Calculated properties

Task: estimate the PBEsol+DMFT result for Hf3Fe [Cmcm] (+2% biaxial strain in the (001) plane).
Answer: electronic specific-heat coefficient γ 11.240 mJ/(mol K²)